Computed values

[r2SCAN] Ti2Ni-type Hf2Rh: density = 13.12 g/cm³, energy above competing phases = -6 meV/atom, cohesive energy = 6.69 eV/atom, states at Fermi level = 0.81 per eV per atom
[r2SCAN] glassy Co77P23 (remark: a learned potential made the glass): density = 8.00 g/cm³
[r2SCAN+rVV10] amorphous Si27Se73 (remark: a learned potential made the glass): density = 3.40 g/cm³
[r2SCAN] glassy Fe79B16C5 (remark: a learned potential made the glass): density = 7.34 g/cm³
[r2SCAN] zirconium titanium oxide Zr2TiO6 (space group P-31m): density = 5.14 g/cm³, energy above competing phases = 241 meV/atom, cohesive energy = 7.04 eV/atom
[PBEsol] LaRh2Si2 (space group I4/mmm): density = 7.758 g/cm³, mean distance to the nearest neighbour = 2.552 Å, lattice constant a = 4.088 Å, lattice constant c = 10.27 Å, mean distance from the La site to its 16 nearest neighbours = 3.229 Å
[r2SCAN] Mn5Si3B (space group P6_3/mcm): density = 5.99 g/cm³, energy above competing phases = 30 meV/atom, cohesive energy = 4.39 eV/atom, states at Fermi level = 0.33 per eV per atom
[PBEsol] Ti4TaV3Mn2 intermetallic (space group Amm2): density = 7.496 g/cm³, mean distance to the nearest neighbour = 2.546 Å, lattice constant a = 4.284 Å, lattice constant b = 4.286 Å, lattice constant c = 15.32 Å, mean distance from V to its 14 nearest neighbours = 2.824 Å
[r2SCAN] vanadium iron cobalt silicide VFe9Co2Si4 (space group Cmmm): density = 7.41 g/cm³, energy above competing phases = 32 meV/atom, cohesive energy = 4.95 eV/atom, states at Fermi level = 0.62 per eV per atom
[r2SCAN] chalcopyrite silver indium selenide: density = 5.63 g/cm³, energy above competing phases = -34 meV/atom, cohesive energy = 3.12 eV/atom; vs expt.: density = 5.81 g/cm³ (chalcopyrite, X-ray), cohesive energy = 3.122 eV per atom (heat of atomization)
[r2SCAN] magnesium niobium nitride MgNb2N4 (space group R-3m): density = 6.04 g/cm³, energy above competing phases = 219 meV/atom, cohesive energy = 5.79 eV/atom, states at Fermi level = 0.14 per eV per atom
[r2SCAN] mercury cadmium oxide HgCd2O3 (space group Imm2): density = 7.81 g/cm³
[r2SCAN] ZrPt5Zn4 intermetallic (space group P4/mmm) (remark: elastically unstable): density = 14.8 g/cm³
[r2SCAN] Sr3Mo2Al3 intermetallic (space group Pmmn): density = 3.79 g/cm³, cohesive energy = 3.59 eV/atom
[r2SCAN] lanthanum yttrium oxide La2Y2O (space group P4/mmm): density = 5.81 g/cm³, energy above competing phases = 61 meV/atom, cohesive energy = 5.02 eV/atom, states at Fermi level = 0.74 per eV per atom
[r2SCAN] strontium dialuminate (space group Pnma): density = 3.10 g/cm³, energy above competing phases = 87 meV/atom, cohesive energy = 6.25 eV/atom; vs expt.: SrAl4O7 (β, orthorhombic, Cmme): density = 4.84 g/cm³ (single crystal, X-ray density, phase prepared at high pressure)
[r2SCAN+rVV10] GeSi2As3 (space group P63/mcm): density = 4.23 g/cm³, energy above competing phases = 18 meV/atom, cohesive energy = 3.89 eV/atom
[r2SCAN] Fe4Ga intermetallic (space group I4/m): density = 8.00 g/cm³, energy above competing phases = 69 meV/atom, cohesive energy = 4.33 eV/atom, states at Fermi level = 0.62 per eV per atom
[r2SCAN] barium gallium germanide BaGaGe (space group P6_3/mmc): density = 5.55 g/cm³, energy above competing phases = -6 meV/atom, cohesive energy = 3.57 eV/atom, states at Fermi level = 0.45 per eV per atom
[r2SCAN] hafnium aluminum carbide Hf5Al3C (space group P6_3/mcm): density = 10.09 g/cm³, energy above competing phases = 71 meV/atom, cohesive energy = 6.10 eV/atom, states at Fermi level = 0.67 per eV per atom
[PBEsol] SrLaPt2Ge6 (space group Amm2): density = 8.726 g/cm³, mean distance to the nearest neighbour = 2.630 Å, lattice constant a = 6.342 Å, lattice constant b = 6.334 Å, lattice constant c = 9.973 Å, mean distance from the La site to its 17 nearest neighbours = 3.384 Å
[r2SCAN] TaMo2C2 (space group R-3m): density = 11.03 g/cm³, energy above competing phases = 64 meV/atom, cohesive energy = 7.18 eV/atom, states at Fermi level = 0.44 per eV per atom
[r2SCAN] double perovskite strontium yttrium tantalate: density = 6.38 g/cm³, energy above competing phases = -45 meV/atom, cohesive energy = 6.74 eV/atom
[r2SCAN+rVV10] C2SO4F4 (space group P2_1/c): density = 2.32 g/cm³, energy above competing phases = 191 meV/atom, cohesive energy = 4.48 eV/atom